DFT results

CuGeSiP$_3$ [#8]
functional: r2SCAN+rVV10
elongation of the equilibrium crystal shape: 1.11
equilibrium crystal shape (ECS) flatness: 1.023
surface area fraction of the dominant form on the equilibrium crystal shape: 19 %
⟨γ⟩_Wulff: 1.07 J m-2
E$_{form}$ (5 nm NP): -0.044 eV atom⁻¹
equilibrium crystal shape (ECS) sphericity Ψ: 0.95

a-Si$_{24.6}$Y$_{10.5}$O$_{64.9}$
functional: r2SCAN+rVV10
remark: a learned potential made the glass
minimum thermal conductivity κ$_{min}$ at 300 K from the Cahill model: 1.0 W m⁻¹ K⁻¹
high-temperature minimum thermal conductivity (Cahill model): 1.1 W m⁻¹ K⁻¹
longitudinal elastic wave speed: 5.54 km/s
shear-wave velocity V$_S$: 3.09 km/s

C$_6$F$_6$ [#14]
functional: r2SCAN+D3(BJ)
directionally averaged hole effective mass (harmonic mean): 3.926 m_0

diamond cubic Si [Fd-3m], holes
functional: r2SCAN+SOC
remark: The undoped crystal's own electrons and holes change the coefficient by 10 μV/K or more up to 10¹⁹ per cm³ at 900 K, and the second set's often at heavier doping and lower temperature too. Those values hang on the gap, and on giving electrons and holes the same relaxation time. r2SCAN usually makes a gap too narrow. HSE06 gives these bands a gap of 1.13 eV
maximum power factor divided by relaxation time at 300 K: 16 ×10¹⁰ W/(m K² s)
maximum power factor divided by relaxation time at 600 K: 42 ×10¹⁰ W/(m K² s)
maximum power factor divided by relaxation time at 900 K: 75 ×10¹⁰ W/(m K² s)

half-Heusler ZrRhBi, holes
functional: HSE06+SOC
Seebeck coefficient at 600 K and a carrier concentration of 1e+18 cm⁻³: 594 uV/K
Seebeck coefficient at 600 K and a carrier concentration of 1e+19 cm⁻³: 397 uV/K
Seebeck coefficient at 600 K and a carrier concentration of 1e+20 cm⁻³: 210 uV/K
Seebeck coefficient at 600 K and a carrier concentration of 1e+21 cm⁻³: 77 uV/K

SrCaNF [#160], v$_\text{F}$ center
functional: r2SCAN with HSE06 band edges
ZPL position for electron capture by a center of charge +1: 1.60 eV
lattice relaxation energy for electron capture by the +1 charge state: 0.51 eV
average phonon energy for electron capture in charge state +1: 43 meV
Huang–Rhys factor S (lower bound, electron capture, q = +1): 12.1
classical nonradiative multiphonon (NMP) barrier for electron capture in charge state +1: 0.57 eV
PL band maximum ħω_max for radiative capture of a CBM electron in charge state +1: 1.08 eV

V2AsSe [P-6m2]
functional: r²SCAN
shear elastic modulus: 62 GPa
E-modulus: 152 GPa

double perovskite calcium magnesium tungstate, small electron polaron
functional: r²SCAN
trapping energy: 0.54 eV
depth of the level below the bottom of the conduction band: 1.53 eV
distortion energy E$_{dist}$: 0.99 eV
hopping activation energy E$_a$: 0.23 eV

intermetallic RuCu$_2$Zn$_8$ [#12]
functional: r²SCAN
net spin moment: 0.04 μB/atom

intermetallic KPt$_3$Ga$_2$ [#191]
functional: r²SCAN
heat of formation: -0.63 eV atom⁻¹

Zn3Sb2 [C2/m], holes
functional: r2SCAN+SOC
remark: The undoped crystal's own electrons and holes change the coefficient by 10 μV/K or more up to 10²⁰ per cm³ at 300 K, up to 10²⁰ at 600 K and up to 10²⁰ at 900 K, and the second set's often at heavier doping and lower temperature too. Those values, of which some even have their sign reversed, hang on the overlap, and on giving electrons and holes the same relaxation time. r2SCAN can close a real gap. HSE06 gives these bands no gap
Seebeck coefficient at 300 K and a carrier concentration of 1e+18 cm⁻³: -27 uV/K
Seebeck coefficient at 300 K and a carrier concentration of 1e+19 cm⁻³: -16 uV/K
Seebeck coefficient at 300 K and a carrier concentration of 1e+20 cm⁻³: 29 uV/K
Seebeck coefficient at 300 K and a carrier concentration of 1e+21 cm⁻³: 25 uV/K

Mg6Bi3Sb [Cmc21]
functional: r2SCAN+rVV10
mean atomic volume: 29.3 Å³ per atom